Calculated properties

formula, space group, method, result
FeMnLiO4, Imma, r2SCAN+U, hole mass (along b) 0.82 m_e; hole mass (along c) 2.1 m_e; hole mass (along a) 5.3 m_e
BeLi4Br6, Cc, r2SCAN+rVV10, hole mass (at 2° from a) 0.99 m_e; hole mass (along b) 2.5 m_e; hole mass (at 2° from the normal to the ab plane) 12 m_e